First-principles data

1. Fe4CoPd2Ni intermetallic (space group I4/mmm), -1.2% biaxial strain in the (001) plane: r2SCAN meta-GGA density of electronic states g(E) within roughly 0.2 eV on either side of the Fermi level 0.815 states/eV per atom, DOS spin polarization near EF -68.09 %, largest atomic spin magnetic moment 3.102 Bohr magnetons, local orbital moment on the most magnetic species 0.059 Bohr magnetons, ΔE vs. the undeformed cell 1.630 meV atom⁻¹, average in-plane stress (σxx + σyy)/2 (tensile > 0) -1.870 GPa
2. Mg3Zr intermetallic (space group P4/mmm): WC density of electronic states g(E) within roughly 0.2 eV on either side of the Fermi level 0.639 states/eV per atom, average band velocity magnitude at EF 4.762 10⁵ m/s
3. mercury bismuth iodide (Hg3Bi2I2) (space group P-1): vdW-DF3-opt2 density of electronic states g(E) within roughly 0.2 eV on either side of the Fermi level 0.069 states/eV per atom
4. AgCu7 intermetallic, film, in (100) orientation,, about 7 Å thick, with Ni for the outermost Ag: DFT (PBEsol) (remark: doubtful) density of electronic states g(E) within roughly 0.2 eV on either side of the Fermi level 0.364 states/eV per atom
5. FeCo2B, (010) film, about 10 Å thick, with Mn for the outermost Co: HSE06 hybrid DFT density of electronic states g(E) within roughly 0.2 eV on either side of the Fermi level 0.256 states/eV per atom, DOS spin polarization near EF -14.74 %, largest atomic spin magnetic moment 3.849 Bohr magnetons
6. As1 In1 S2 (space group R-3m): r²SCAN+D3(BJ) density of electronic states g(E) within roughly 0.2 eV on either side of the Fermi level 0.192 states/eV per atom, average band velocity magnitude at EF 7.928 10⁵ m/s
7. TaZn8 intermetallic (space group I4/mmm), (100) slab, 16.3 Å film: WC density of electronic states g(E) within roughly 0.2 eV on either side of the Fermi level 0.370 states/eV per atom
8. Ca1 H1 O2 V1 (space group P4/mmm): BLYP (remark: not the ground state; doubtful) density of electronic states g(E) within roughly 0.2 eV on either side of the Fermi level 0.451 states/eV per atom